DFT results

RuCu$_2$Pb$_2$Sr$_2$O$_8$Cl (space group P4/mmm, No. 123) by HSE06 hybrid DFT → calculated least direct gap 1.41 eV
C$_{10}$H$_{14}$ClN$_3$O$_2$ (space group Cc, No. 9) by HSE06 hybrid DFT → calculated least direct gap 3.55 eV, calculated band gap with spin-orbit coupling 3.51 eV
PtBa$_2$LiO$_6$ (space group Fm-3m, No. 225) by HSE06 hybrid DFT → calculated least direct gap 0.74 eV
Be$_2$Cs$_2$AsP (space group Cm, No. 8) by HSE06 hybrid DFT → calculated least direct gap 2.56 eV, calculated band gap with spin-orbit coupling 2.25 eV